According to DFT-r2SCAN, Ca3Mg2Au4 (C2/m) has a L* (CIELAB colour) of 86, an a* (CIELAB colour) of -4, a CIELAB b* of 8 and a chroma C* of 10. At the DFT-r2SCAN level, WFeRu2 (P4/mmm) shows an avg. Bader charge (W) of 0.78 e, an avg. Bader charge (Fe) of 0.32 e and an avg. Bader charge (Ru) of -0.55 e. According to r2SCAN+rVV10, K24Mg3AlI32 (Fm-3m) has a volumetric mass density of 3.18 g/cm^3, an energy relative to the most stable decomposition products of 43 meV per atom and a cohesive energy per atom of 2.83 eV/atom. According to r2SCAN with HSE06 band edges, a Cl dopant on a S site (Cl_S) in MgSc2S4 thiospinel has a donor level (+1/0) above Ev of 2.59 eV and a donor level (+1/0) below Ec of 0.04 eV. According to DFT-r2SCAN, HfTiNi (Cmcm) has a N(EF) including spin-orbit coupling of 0.73 per eV per atom and an E_coh (SOC) of 5.34 eV/atom. At the DFT-r2SCAN level, Ca3Rh2As3 (Cmcm) shows a formation energy of -1.03 eV/atom. At the r2SCAN+rVV10 level, C5H6N3Br (P-1) shows a formation energy of -0.04 eV/atom. According to r2SCAN with HSE06 band edges, interstitial N in Sr2TaN3 (Cmc21) has a 0–0 transition energy for hole capture starting from charge state -1 of 2.00 eV, a dFC (hole capture, initial charge state -1) of 0.75 eV, a ⟨ħω⟩ (h⁺ capture, initial q = -1) of 76 meV, a lower bound on the HR factor for hole capture at charge -1 of 9.8, a classical hole capture barrier (q = -1) of 0.52 eV and a vertical emission energy for radiative hole capture by the -1 state of 1.25 eV. At the SCAN+rVV10 level, InSi3C3N (Pm) shows a mean atomic volume of 11.3 Å³/atom. At the DFT (LDA) level, LiAgCu4Ga2S8 (Amm2) (at 15 GPa) shows a density of electronic states g(E) within roughly 0.4 eV on either side of the Fermi level of 0.509 states/eV per atom. At the DFT-HSE06 level, Rb4AuBr2Cl (P2/m) shows a calculated direct band gap of 3.990 eV. According to DFT-r2SCAN, Fe3GaC (R-3m) has a Drude plasma frequency of 1.72 eV, an rms Fermi velocity ⟨v_F²⟩^(1/2) of 1.74 ×10⁵ m/s, a figure of merit ρ0λ of 31.9 ×10⁻¹⁶ Ω m², a lowest Drude plasma frequency of 1.71 eV, a plasma frequency along the direction where it is highest of 1.74 eV and a product of resistivity and electron mean free path along the most favourable axis of 31.8 ×10⁻¹⁶ Ω m².